Calculated properties

r2SCAN with spin–orbit coupling predicts that hole transport in In₃GaO₆ (indium gallium oxide) (Ia3̄) has a 300 K Seebeck coefficient when doped to 1e+18 carriers per cubic centimeter of 775 uV/K, a 300 K Seebeck coefficient when doped to 1e+19 carriers per cubic centimeter of 576 uV/K, a 300 K Seebeck coefficient when doped to 1e+20 carriers per cubic centimeter of 378 uV/K and a 300 K Seebeck coefficient when doped to 1e+21 carriers per cubic centimeter of 183 uV/K. r2SCAN with spin–orbit coupling predicts that hole transport in K₂Ca(CO₃)₂ (R3̄m) has a 300 K Seebeck coefficient when doped to 1e+18 carriers per cubic centimeter of 642 uV/K, a 300 K Seebeck coefficient when doped to 1e+19 carriers per cubic centimeter of 445 uV/K, a 300 K Seebeck coefficient when doped to 1e+20 carriers per cubic centimeter of 251 uV/K and a 300 K Seebeck coefficient when doped to 1e+21 carriers per cubic centimeter of 92 uV/K. HSE06 with spin–orbit coupling predicts that n-type conduction in Be₂TeS (I4̄2d) has a 300 K Seebeck coefficient when doped to 1e+18 carriers per cubic centimeter of -443 uV/K, a 300 K Seebeck coefficient when doped to 1e+19 carriers per cubic centimeter of -256 uV/K, a 300 K Seebeck coefficient when doped to 1e+20 carriers per cubic centimeter of -103 uV/K and a 300 K Seebeck coefficient when doped to 1e+21 carriers per cubic centimeter of -25 uV/K. HSE06 with spin–orbit coupling gives n-type conduction in Sr₃SiO₅ (I4/mcm) a 300 K Seebeck coefficient when doped to 1e+18 carriers per cubic centimeter of -375 uV/K, a 300 K Seebeck coefficient when doped to 1e+19 carriers per cubic centimeter of -187 uV/K, a 300 K Seebeck coefficient when doped to 1e+20 carriers per cubic centimeter of -58 uV/K and a 300 K Seebeck coefficient when doped to 1e+21 carriers per cubic centimeter of -48 uV/K. r2SCAN with spin–orbit coupling gives n-type conduction in BiSiTe₃ (R3̄) (remark: The undoped crystal's own electrons and holes change the coefficient by 10 μV/K or more up to 10¹⁸ per cm³ at 600 K and up to 10¹⁹ at 900 K, and the second set's often at heavier doping and lower temperature too. Those values hang on the gap, and on giving electrons and holes the same relaxation time. r2SCAN usually makes a gap too narrow. HSE06 gives these bands a gap of 0.39 eV) a 300 K Seebeck coefficient when doped to 1e+18 carriers per cubic centimeter of -275 uV/K, a 300 K Seebeck coefficient when doped to 1e+19 carriers per cubic centimeter of -125 uV/K, a 300 K Seebeck coefficient when doped to 1e+20 carriers per cubic centimeter of -63 uV/K and a 300 K Seebeck coefficient when doped to 1e+21 carriers per cubic centimeter of -23 uV/K. HSE06 with spin–orbit coupling gives n-type conduction in hexagonal-diamond Ge (P6₃/mmc) a 300 K Seebeck coefficient when doped to 1e+18 carriers per cubic centimeter of -296 uV/K, a 300 K Seebeck coefficient when doped to 1e+19 carriers per cubic centimeter of -110 uV/K, a 300 K Seebeck coefficient when doped to 1e+20 carriers per cubic centimeter of -90 uV/K and a 300 K Seebeck coefficient when doped to 1e+21 carriers per cubic centimeter of -39 uV/K. r2SCAN with spin–orbit coupling predicts that hole transport in BaMgP₂O₇ (P2₁/c) (remark: The holes are so heavy that they may hop rather than move in bands, which the calculation assumes) has a 300 K Seebeck coefficient when doped to 1e+18 carriers per cubic centimeter of 752 uV/K, a 300 K Seebeck coefficient when doped to 1e+19 carriers per cubic centimeter of 553 uV/K, a 300 K Seebeck coefficient when doped to 1e+20 carriers per cubic centimeter of 355 uV/K and a 300 K Seebeck coefficient when doped to 1e+21 carriers per cubic centimeter of 154 uV/K. HSE06 with spin–orbit coupling predicts that n-type conduction in LaZnPO (P4/nmm) has a 300 K Seebeck coefficient when doped to 1e+18 carriers per cubic centimeter of -348 uV/K, a 300 K Seebeck coefficient when doped to 1e+19 carriers per cubic centimeter of -164 uV/K and a 300 K Seebeck coefficient when doped to 1e+20 carriers per cubic centimeter of -48 uV/K. r2SCAN with spin–orbit coupling gives n-type conduction in Ca₄PNSe (Cmcm) a 300 K Seebeck coefficient when doped to 1e+18 carriers per cubic centimeter of -392 uV/K, a 300 K Seebeck coefficient when doped to 1e+19 carriers per cubic centimeter of -203 uV/K and a 300 K Seebeck coefficient when doped to 1e+20 carriers per cubic centimeter of -64 uV/K. r2SCAN with spin–orbit coupling gives electrons in CsMo3S3 (P63/m) (remark: The undoped crystal's own electrons and holes change the coefficient by 10 μV/K or more up to 10²⁰ per cm³ at 300 K, up to 10²⁰ at 600 K and up to 10²⁰ at 900 K, and the second set's often at heavier doping and lower temperature too. Those values hang on the gap, and on giving electrons and holes the same relaxation time. r2SCAN usually makes a gap too narrow. HSE06 gives these bands a gap of 0.02 eV) a 300 K Seebeck coefficient when doped to 1e+18 carriers per cubic centimeter of -1 uV/K, a 300 K Seebeck coefficient when doped to 1e+19 carriers per cubic centimeter of -5 uV/K and a 300 K Seebeck coefficient when doped to 1e+21 carriers per cubic centimeter of -10 uV/K. r2SCAN with spin–orbit coupling predicts that n-type conduction in BaSr₂(PO₄)₂ (R3̄m) has a 300 K Seebeck coefficient when doped to 1e+18 carriers per cubic centimeter of -628 uV/K, a 300 K Seebeck coefficient when doped to 1e+19 carriers per cubic centimeter of -430 uV/K, a 300 K Seebeck coefficient when doped to 1e+20 carriers per cubic centimeter of -235 uV/K and a 300 K Seebeck coefficient when doped to 1e+21 carriers per cubic centimeter of -66 uV/K. r2SCAN with spin–orbit coupling predicts that electrons in CaPtSi3 (I4mm) (remark: The undoped crystal's own electrons and holes change the coefficient by 10 μV/K or more up to 10²¹ per cm³ at 300 K, up to 10²¹ at 600 K and up to 10²¹ at 900 K, and the second set's often at heavier doping and lower temperature too. Those values hang on the overlap, and on giving electrons and holes the same relaxation time) has a 300 K Seebeck coefficient when doped to 1e+18 carriers per cubic centimeter of -1 uV/K, a 300 K Seebeck coefficient when doped to 1e+19 carriers per cubic centimeter of -1 uV/K, a 300 K Seebeck coefficient when doped to 1e+20 carriers per cubic centimeter of -1 uV/K and a 300 K Seebeck coefficient when doped to 1e+21 carriers per cubic centimeter of -1 uV/K. HSE06 with spin–orbit coupling predicts that electrons in Rb3Cd2Cl7 (I4/mmm) has a 300 K Seebeck coefficient when doped to 1e+18 carriers per cubic centimeter of -410 uV/K, a 300 K Seebeck coefficient when doped to 1e+19 carriers per cubic centimeter of -220 uV/K and a 300 K Seebeck coefficient when doped to 1e+20 carriers per cubic centimeter of -71 uV/K. r2SCAN with spin–orbit coupling gives n-type conduction in w-BAs a 300 K Seebeck coefficient when doped to 1e+18 carriers per cubic centimeter of -524 uV/K, a 300 K Seebeck coefficient when doped to 1e+19 carriers per cubic centimeter of -328 uV/K, a 300 K Seebeck coefficient when doped to 1e+20 carriers per cubic centimeter of -149 uV/K and a 300 K Seebeck coefficient when doped to 1e+21 carriers per cubic centimeter of -64 uV/K. HSE06 with spin–orbit coupling predicts that n-type conduction in TeSe (P1) has a 300 K Seebeck coefficient when doped to 1e+18 carriers per cubic centimeter of -314 uV/K, a 300 K Seebeck coefficient when doped to 1e+19 carriers per cubic centimeter of -147 uV/K, a 300 K Seebeck coefficient when doped to 1e+20 carriers per cubic centimeter of -74 uV/K and a 300 K Seebeck coefficient when doped to 1e+21 carriers per cubic centimeter of -47 uV/K. r2SCAN with spin–orbit coupling gives hole transport in Bi₂S₆O₂₁ (P1̄) (remark: The holes are so heavy that they may hop rather than move in bands, which the calculation assumes) a 300 K Seebeck coefficient when doped to 1e+18 carriers per cubic centimeter of 721 uV/K, a 300 K Seebeck coefficient when doped to 1e+19 carriers per cubic centimeter of 522 uV/K, a 300 K Seebeck coefficient when doped to 1e+20 carriers per cubic centimeter of 324 uV/K and a 300 K Seebeck coefficient when doped to 1e+21 carriers per cubic centimeter of 134 uV/K. HSE06 with spin–orbit coupling predicts that n-type conduction in IrSb₂ (iridium antimonide) (P2₁/c) has a 300 K Seebeck coefficient when doped to 1e+18 carriers per cubic centimeter of -618 uV/K, a 300 K Seebeck coefficient when doped to 1e+19 carriers per cubic centimeter of -420 uV/K, a 300 K Seebeck coefficient when doped to 1e+20 carriers per cubic centimeter of -229 uV/K and a 300 K Seebeck coefficient when doped to 1e+21 carriers per cubic centimeter of -73 uV/K. r2SCAN with spin–orbit coupling predicts that n-type conduction in RbAuTe (rubidium gold telluride) (Pmma) (remark: The undoped crystal's own electrons and holes change the coefficient by 10 μV/K or more up to 10¹⁸ per cm³ at 900 K, and the second set's often at heavier doping and lower temperature too. Those values hang on the gap, and on giving electrons and holes the same relaxation time. r2SCAN usually makes a gap too narrow. HSE06 gives these bands a gap of 1.40 eV) has a 300 K Seebeck coefficient when doped to 1e+18 carriers per cubic centimeter of -416 uV/K, a 300 K Seebeck coefficient when doped to 1e+19 carriers per cubic centimeter of -222 uV/K and a 300 K Seebeck coefficient when doped to 1e+20 carriers per cubic centimeter of -69 uV/K. HSE06 with spin–orbit coupling gives n-type conduction in SeS (C2) a 300 K Seebeck coefficient when doped to 1e+18 carriers per cubic centimeter of -606 uV/K, a 300 K Seebeck coefficient when doped to 1e+19 carriers per cubic centimeter of -409 uV/K, a 300 K Seebeck coefficient when doped to 1e+20 carriers per cubic centimeter of -221 uV/K and a 300 K Seebeck coefficient when doped to 1e+21 carriers per cubic centimeter of -70 uV/K. r2SCAN with spin–orbit coupling gives hole transport in Pb₄Zr₃TiO₁₂ (lead zirconium titanium oxide) (I4mm) a 300 K Seebeck coefficient when doped to 1e+18 carriers per cubic centimeter of 507 uV/K, a 300 K Seebeck coefficient when doped to 1e+19 carriers per cubic centimeter of 310 uV/K, a 300 K Seebeck coefficient when doped to 1e+20 carriers per cubic centimeter of 132 uV/K and a 300 K Seebeck coefficient when doped to 1e+21 carriers per cubic centimeter of 33 uV/K. DFT-HSE06 predicts that hole transport in TmSb (thulium antimonide) (Fm3̄m) has a 300 K Seebeck coefficient when doped to 1e+18 carriers per cubic centimeter of -5 uV/K, a 300 K Seebeck coefficient when doped to 1e+19 carriers per cubic centimeter of -5 uV/K, a 300 K Seebeck coefficient when doped to 1e+20 carriers per cubic centimeter of -4 uV/K and a 300 K Seebeck coefficient when doped to 1e+21 carriers per cubic centimeter of 4 uV/K. r2SCAN with spin–orbit coupling predicts that hole transport in rock-salt CsH (Fm3̄m) has a 300 K Seebeck coefficient when doped to 1e+18 carriers per cubic centimeter of 575 uV/K, a 300 K Seebeck coefficient when doped to 1e+19 carriers per cubic centimeter of 378 uV/K, a 300 K Seebeck coefficient when doped to 1e+20 carriers per cubic centimeter of 190 uV/K and a 300 K Seebeck coefficient when doped to 1e+21 carriers per cubic centimeter of 60 uV/K. r2SCAN with spin–orbit coupling predicts that hole transport in Y₃WB₇ (yttrium tungsten boride) (Cmcm) (remark: The undoped crystal's own electrons and holes change the coefficient by 10 μV/K or more up to 10²¹ per cm³ at 300 K, up to 10²¹ at 600 K and up to 10²¹ at 900 K, and the second set's often at heavier doping and lower temperature too. Those values, of which some even have their sign reversed, hang on the overlap, and on giving electrons and holes the same relaxation time. r2SCAN can close a real gap. HSE06 gives these bands no gap) has a 300 K Seebeck coefficient when doped to 1e+18 carriers per cubic centimeter of -19 uV/K, a 300 K Seebeck coefficient when doped to 1e+19 carriers per cubic centimeter of -18 uV/K, a 300 K Seebeck coefficient when doped to 1e+20 carriers per cubic centimeter of -11 uV/K and a 300 K Seebeck coefficient when doped to 1e+21 carriers per cubic centimeter of 45 uV/K. HSE06 with spin–orbit coupling gives hole transport in rock-salt LaAs (Fm3̄m) a 300 K Seebeck coefficient when doped to 1e+18 carriers per cubic centimeter of -34 uV/K, a 300 K Seebeck coefficient when doped to 1e+19 carriers per cubic centimeter of -27 uV/K, a 300 K Seebeck coefficient when doped to 1e+20 carriers per cubic centimeter of 43 uV/K and a 300 K Seebeck coefficient when doped to 1e+21 carriers per cubic centimeter of 45 uV/K. HSE06 with spin–orbit coupling gives n-type conduction in beta-SbO₂ (C2/c) a 300 K Seebeck coefficient when doped to 1e+18 carriers per cubic centimeter of -533 uV/K, a 300 K Seebeck coefficient when doped to 1e+19 carriers per cubic centimeter of -335 uV/K, a 300 K Seebeck coefficient when doped to 1e+20 carriers per cubic centimeter of -147 uV/K and a 300 K Seebeck coefficient when doped to 1e+21 carriers per cubic centimeter of -31 uV/K. HSE06 with spin–orbit coupling gives hole transport in GdFeO3-type BiRhO₃ a 300 K Seebeck coefficient when doped to 1e+18 carriers per cubic centimeter of 683 uV/K, a 300 K Seebeck coefficient when doped to 1e+19 carriers per cubic centimeter of 485 uV/K, a 300 K Seebeck coefficient when doped to 1e+20 carriers per cubic centimeter of 289 uV/K and a 300 K Seebeck coefficient when doped to 1e+21 carriers per cubic centimeter of 109 uV/K. HSE06 with spin–orbit coupling gives n-type conduction in half-Heusler LiAlSi a 300 K Seebeck coefficient when doped to 1e+18 carriers per cubic centimeter of -431 uV/K, a 300 K Seebeck coefficient when doped to 1e+19 carriers per cubic centimeter of -238 uV/K, a 300 K Seebeck coefficient when doped to 1e+20 carriers per cubic centimeter of -83 uV/K and a 300 K Seebeck coefficient when doped to 1e+21 carriers per cubic centimeter of -25 uV/K. r2SCAN with spin–orbit coupling predicts that n-type conduction in rock-salt ZrC (Fm3̄m) (remark: The undoped crystal's own electrons and holes change the coefficient by 10 μV/K or more up to 10²¹ per cm³ at 300 K, up to 10²¹ at 600 K and up to 10²¹ at 900 K, and the second set's often at heavier doping and lower temperature too. Those values hang on the overlap, and on giving electrons and holes the same relaxation time. r2SCAN can close a real gap. HSE06 gives these bands no gap) has a 300 K Seebeck coefficient when doped to 1e+18 carriers per cubic centimeter of -10 uV/K, a 300 K Seebeck coefficient when doped to 1e+19 carriers per cubic centimeter of -10 uV/K, a 300 K Seebeck coefficient when doped to 1e+20 carriers per cubic centimeter of -10 uV/K and a 300 K Seebeck coefficient when doped to 1e+21 carriers per cubic centimeter of -11 uV/K. HSE06 with spin–orbit coupling gives hole transport in 3R-ZrCl₂ a 300 K Seebeck coefficient when doped to 1e+18 carriers per cubic centimeter of 570 uV/K, a 300 K Seebeck coefficient when doped to 1e+19 carriers per cubic centimeter of 373 uV/K, a 300 K Seebeck coefficient when doped to 1e+20 carriers per cubic centimeter of 184 uV/K and a 300 K Seebeck coefficient when doped to 1e+21 carriers per cubic centimeter of 39 uV/K. r2SCAN with spin–orbit coupling gives electrons in spinel MgSc2Se4 (Fd-3m) a 300 K Seebeck coefficient when doped to 1e+18 carriers per cubic centimeter of -411 uV/K, a 300 K Seebeck coefficient when doped to 1e+19 carriers per cubic centimeter of -221 uV/K, a 300 K Seebeck coefficient when doped to 1e+20 carriers per cubic centimeter of -84 uV/K and a 300 K Seebeck coefficient when doped to 1e+21 carriers per cubic centimeter of -48 uV/K. HSE06 with spin–orbit coupling predicts that holes in MgZnSe2 (R3m) has a 300 K Seebeck coefficient when doped to 1e+18 carriers per cubic centimeter of 517 uV/K, a 300 K Seebeck coefficient when doped to 1e+19 carriers per cubic centimeter of 324 uV/K, a 300 K Seebeck coefficient when doped to 1e+20 carriers per cubic centimeter of 158 uV/K and a 300 K Seebeck coefficient when doped to 1e+21 carriers per cubic centimeter of 52 uV/K. r2SCAN with spin–orbit coupling gives hole transport in Cu₂ZrTeS₂ (C2/m) (remark: The undoped crystal's own electrons and holes change the coefficient by 10 μV/K or more up to 10¹⁹ per cm³ at 600 K and up to 10¹⁹ at 900 K, and the second set's often at heavier doping and lower temperature too. Those values hang on the gap, and on giving electrons and holes the same relaxation time. r2SCAN usually makes a gap too narrow. HSE06 gives these bands a gap of 0.65 eV) a 300 K Seebeck coefficient when doped to 1e+18 carriers per cubic centimeter of 422 uV/K, a 300 K Seebeck coefficient when doped to 1e+19 carriers per cubic centimeter of 237 uV/K and a 300 K Seebeck coefficient when doped to 1e+20 carriers per cubic centimeter of 67 uV/K.